{"formula": "tetragonal BiGaO3", "sg": "I4/mcm", "xc": "PBE", "volume of the unit cell (20 atoms) [Å³]": 239.4, "volume per atom [Å³]": 11.97}